Task: estimate the DFT-r2SCAN result for intermetallic Zr5CuIn4 [P4/mmm].
Answer: N(EF) 0.57 per eV per atom

Task: estimate the DFT-r2SCAN result for intermetallic HfTiZn2 [Fm-3m].
Answer: N(EF) 0.22 per eV per atom

Task: estimate the r2SCAN+rVV10 result for MnAlTe4 [P2/m].
Answer: N(EF) 0.41 per eV per atom

Task: estimate the r2SCAN+rVV10 result for KI2Br6 [C2/c].
Answer: N(EF) 0.27 per eV per atom

Task: estimate the DFT-r2SCAN result for Rh2SbTe3 [Pm].
Answer: N(EF) 0.46 per eV per atom

Task: estimate the DFT-r2SCAN result for the manganese nickel silicide MnNiSi2 [P2_1].
Answer: N(EF) 0.18 per eV per atom

Q: What does DFT-r2SCAN give for the titanium nickel phosphide Ti6NiP2 [P-62m]?
A: The N(EF) is 0.80 per eV per atom.

Q: What does DFT-r2SCAN give for intermetallic La2Y3Mg2 [Cmmm]?
A: The N(EF) is 0.95 per eV per atom.

Task: estimate the DFT-r2SCAN result for intermetallic Ca2MgGa3Al4 [P-4m2].
Answer: N(EF) 0.22 per eV per atom

Task: estimate the DFT-r2SCAN result for Sc6SbAs2Te3 [C2/m].
Answer: N(EF) 0.41 per eV per atom

Q: What does DFT-r2SCAN give for the iridium oxide Ir2O5 [C2/c]?
A: The N(EF) is 0.40 per eV per atom.

Q: What does DFT-r2SCAN give for VFeRuIr [Pmmm]?
A: The N(EF) is 0.65 per eV per atom.

Q: What does r2SCAN+rVV10 give for the cobalt rhodium telluride CoRhTe4 [P2/m]?
A: The N(EF) is 0.49 per eV per atom.

Q: What does DFT-r2SCAN give for Mn2TiSb [Fm-3m]?
A: The N(EF) is 0.31 per eV per atom.

Q: What does DFT-r2SCAN give for the lanthanum magnesium silicide La5Mg8Si8 [C2/m]?
A: The N(EF) is 0.25 per eV per atom.

Task: estimate the DFT-r2SCAN result for intermetallic Ca2Pd3PtGa4 [P-4m2].
Answer: N(EF) 0.50 per eV per atom

Q: What does DFT-r2SCAN give for intermetallic FeIr3 [Cmmm]?
A: The N(EF) is 0.80 per eV per atom.

Q: What does DFT-r2SCAN give for intermetallic V13W3 [Amm2]?
A: The N(EF) is 1.41 per eV per atom.

Q: What does DFT-r2SCAN give for intermetallic CuAu3GaAl [P2_1/m]?
A: The N(EF) is 0.24 per eV per atom.

Task: estimate the DFT-r2SCAN result for intermetallic La3Ni2Cu9 [Immm].
Answer: N(EF) 0.40 per eV per atom

Q: What does DFT-r2SCAN give for CaCu9In2 [R-3m]?
A: The N(EF) is 0.30 per eV per atom.

Q: What does DFT-r2SCAN give for intermetallic Fe4Pd15Zn [P4/mmm]?
A: The N(EF) is 0.61 per eV per atom.

Task: estimate the DFT-r2SCAN result for intermetallic LaPt5Sn2 [Immm].
Answer: N(EF) 0.62 per eV per atom

Task: estimate the r2SCAN+rVV10 result for As8Se9 [R-3m].
Answer: N(EF) 0.009 per eV per atom

Task: estimate the DFT-r2SCAN result for the calcium iron silicide CaFe5Si3 [Cmcm].
Answer: N(EF) 0.49 per eV per atom

Task: estimate the DFT-r2SCAN result for InGaSn4 [Immm].
Answer: N(EF) 0.43 per eV per atom

Q: What does DFT-r2SCAN give for intermetallic Mg3PdPt2Ga3 [P-62m]?
A: The N(EF) is 0.31 per eV per atom.

Q: What does DFT-r2SCAN give for La2YPdPt2Sn3 [Amm2]?
A: The N(EF) is 0.33 per eV per atom.

Q: What does DFT-r2SCAN give for the calcium palladium silicide CaPd4Si3 [P4/mmm]?
A: The N(EF) is 0.52 per eV per atom.

Q: What does DFT-r2SCAN give for Sc3BC3 [Cmcm]?
A: The N(EF) is 0.17 per eV per atom.

Q: What does DFT-r2SCAN give for Mg3Pt4Sn [I4/mmm]?
A: The N(EF) is 0.24 per eV per atom.

Task: estimate the DFT-r2SCAN result for Sr3Mg7Zn4 [C2/m].
Answer: N(EF) 0.57 per eV per atom